Computed values

[vdW-DF-cx] calcium magnesium silicide (CaMgSi) (Pnma, orthorhombic): volume of the conventional unit cell = 269.8 Å³, number of formula units Z = 4
[PBEsol] MgK2Br2Cl2 (I4/mmm, tetragonal): cell volume = 397.7 Å³, number of atoms in the cell = 14, volume per atom = 28.41 Å³
[SOGGA] NiAs-type NiSe: unit cell volume = 58.12 Å³, number of atoms in the cell = 4
[r²SCAN+U+rVV10] thallium nickel iron chloride (TlNiFe2Cl8) (Cm, monoclinic): cell volume V = 607.4 Å³, number of atoms in the cell = 24
[r²SCAN+rVV10] C28H18N6O10Zn2 (P-1): unit cell volume = 629.1 Å³, number of formula units Z = 1
[PBEsol] InSb-IV (Cmcm, orthorhombic): volume of the unit cell (24 atoms) = 648.8 Å³, volume per atom = 27.03 Å³
[r2SCAN] intermetallic CaAuAl3 (I4mm, tetragonal): unit cell volume = 201.4 Å³, number of atoms in the cell = 10
[vdW-DF-cx] calcium palladium hydride (CaPdH2) (R-3m, rhombohedral): unit-cell volume (hexagonal axes, 12 atoms) = 170.1 Å³
[rev-vdW-DF2] Bi3AsTe6 (R3m): volume of the conventional unit cell (hexagonal axes, 30 atoms) = 992.1 Å³, volume per atom = 33.07 Å³
[LDA] H2CdTiO4 (Pm): unit-cell volume = 72.80 Å³, number of formula units Z = 1
[rev-vdW-DF2] magnesium gallium bismuth selenide (MgGa2Bi2Se) (P63/mmc, hexagonal): unit-cell volume (12 atoms) = 362.6 Å³
[r2SCAN] titanium ruthenium telluride (Ti6RuTe2) (P-62m, hexagonal): unit cell volume = 160.3 Å³, number of atoms in the cell = 9
[r²SCAN+rVV10] CsCuZrSe3 (Cmcm): volume of the unit cell (Z = 4) = 632.6 Å³
[r2SCAN] Al4CuAs3Se2 (I-4m2, tetragonal): cell volume = 447.4 Å³, number of formula units Z = 2
[PBE] GaAl2PAs2 (I-4m2): cell volume V (Z = 2) = 271.9 Å³, volume per atom = 22.66 Å³
[rev-vdW-DF2] Ta2MoS6 (P3m1): unit cell volume (9 atoms) = 169.1 Å³
[r2SCAN] Sn2Si4CGe5 (R3, rhombohedral): cell volume (hexagonal axes) = 761.5 Å³, number of atoms in the cell = 36
[r2SCAN] ZnBaSbTe4 (Pccm, orthorhombic): volume of the unit cell (28 atoms) = 1083 Å³, volume per atom = 38.68 Å³
[r²SCAN+rVV10] zinc aluminum bromide (ZnAl2Br8) (C2/m, monoclinic): cell volume = 661.1 Å³, number of formula units Z = 2
[r2SCAN] Ga3In2As4Sb (Cm, monoclinic): conventional cell volume = 522.6 Å³, number of atoms in the cell = 20
[PET-MAD-S 1.6 (machine-learned potential)] intermetallic La6In2Al (P-62m, hexagonal): cell volume V (Z = 1) = 297.5 Å³
[r²SCAN+rVV10] SbB2CO6 (P1, triclinic): conventional cell volume = 762.6 Å³, number of atoms in the cell = 60, volume per atom = 12.71 Å³
[PBEsol] lithium aluminum sulfide (LiAlS2) (P-3m1, trigonal): unit cell volume (4 atoms) = 62.35 Å³
[PBEsol] ordered HgSe0.25S0.75 (P-43m, cubic): cell volume = 211.0 Å³, number of atoms in the cell = 8
[r2SCAN] intermetallic LaPtAuIn2 (P4/nmm, tetragonal): cell volume V = 234.8 Å³, number of formula units Z = 2, volume per atom = 23.48 Å³
[r2SCAN] barium titanium niobium oxide (BaTi2Nb2O6) (P4/mmm, tetragonal): unit-cell volume (11 atoms) = 138.2 Å³
[r2SCAN] intermetallic Nb2V3Ga (R-3m, rhombohedral): unit cell volume (hexagonal axes, 18 atoms) = 270.9 Å³, volume per atom = 15.05 Å³
[r2SCAN] copper ruthenium oxide (CuRuO4) (P21/c, monoclinic): unit cell volume = 121.3 Å³, number of formula units Z = 2
[r²SCAN+rVV10] hexagonal In2ZnS4 (P-3m1, trigonal): volume of the unit cell (Z = 2) = 323.4 Å³
[PET-OMat-S (machine-learned potential)] MgGa2S4 (P-42m): unit cell volume (Z = 1) = 157.7 Å³, volume per atom = 22.52 Å³
[PBE+D3(BJ)] Al2AsSb (R3m, rhombohedral): cell volume (hexagonal axes) = 311.9 Å³, number of formula units Z = 3, volume per atom = 25.99 Å³
[PBE] strontium titanium hafnium oxide (Sr2TiHfO6) (P4/mmm, tetragonal): volume of the unit cell (10 atoms) = 132.6 Å³, volume per atom = 13.26 Å³